First-principles data

* Ag₂ZnGeTe₄ [I-4, tetragonal]: DFT-r2SCAN cell volume 488.6 Å³, number of formula units Z 2, volume per atom 30.54 Å³